Calculated properties

Formula & Symmetry & Method & Result \\
\hline
silicon monoselenide & C2/m, #12 & rVV10 & unit cell volume (8 atoms) 211.2 Å³ \\
calcium tellurite & P21/c, #14 & MACE-MPA-0 (machine-learned potential) & unit cell volume (Z = 4) 323.3 Å³ \\